DFT results

Q: What does r2SCAN give for Al2O3 (aluminum(III) oxide) (Pna21) (remark: signs depend on the cell's orientation)?
A: The ionic contribution to the Pockels coefficient r33 is 0.25 pm/V, the ionic contribution to the Pockels coefficient r23 is 0.24 pm/V, the ionic contribution to the Pockels coefficient r13 is -0.07 pm/V, the ionic contribution to the Pockels coefficient r51 is 0.06 pm/V and the ionic contribution to the Pockels coefficient r42 is 0.05 pm/V.

Q: What does PBEsol+DMFT give for La2CoAg (P21/m) (ε_[010] = +1.5%, uniaxial)?
A: The largest local d moment surviving at long times in the paramagnet is 0.142 Bohr magnetons, the largest instantaneous d-shell magnetic moment is 1.447 Bohr magnetons and the quasiparticle mass enhancement factor m*/mb is 1.144.

Q: What does PBEsol give for Sr3Ta2O7 (I4/mmm)?
A: The magnetic moment per atom is 0.00 μB per atom.

Q: What does MACE-MPA-0 (machine-learned potential) give for TiWZn4 (F-43m)?
A: The formation energy per atom is -0.02 eV atom⁻¹.

Q: What does r²SCAN with spin–orbit coupling give for SrCdBi2 (I4/mmm) (remark: The undoped crystal's own electrons and holes change the coefficient by 10 μV/K or more up to 10²⁰ per cm³ at 300 K, up to 10²¹ at 600 K and up to 10²¹ at 900 K, and the second set's often at heavier doping and lower temperature too. Those values, of which some even have their sign reversed, hang on the overlap, and on giving electrons and holes the same relaxation time. r2SCAN can close a real gap. HSE06 gives these bands no gap)?
A: The Seebeck coefficient Sa of the undoped material at 300 K is -98 uV/K, the Seebeck coefficient Sa of the undoped material at 600 K is -91 uV/K, the Seebeck coefficient Sa of the undoped material at 900 K is -80 uV/K, the intrinsic Seebeck coefficient along the c axis at 300 K is 48 uV/K, the intrinsic Seebeck coefficient along the c axis at 600 K is 51 uV/K and the intrinsic Seebeck coefficient along the c axis at 900 K is 43 uV/K.

Q: What does r2SCAN give for SrLa2S2F4 (I4/mmm)?
A: The E_above_hull is 1 meV/atom, the cohesion energy is 5.84 eV atom⁻¹ and the density ρ is 5.15 g cm⁻³.

Task: estimate the r2SCAN result for Ca2HfTaAs4 (P2/m).
Answer: free-carrier plasma frequency 3.51 eV, rms band velocity at the Fermi level 5.82 ×10⁵ m/s, ρ0 × λ 24.0 ×10⁻¹⁶ Ω m², plasma frequency along the direction where it is lowest 2.31 eV, maximum plasma frequency 4.19 eV and product of bulk resistivity and mean free path (ρ0λ) along the optimal axis 17.4 ×10⁻¹⁶ Ω m²

Q: What does HSE06 with spin–orbit coupling give for n-type carriers in K2Se2O7 (C2/c)?
A: The 600 K Seebeck coefficient when doped to 1e+18 carriers per cubic centimeter is -539 uV/K, the 600 K Seebeck coefficient when doped to 1e+19 carriers per cubic centimeter is -343 uV/K, the 600 K Seebeck coefficient when doped to 1e+20 carriers per cubic centimeter is -161 uV/K and the 600 K Seebeck coefficient when doped to 1e+21 carriers per cubic centimeter is -39 uV/K.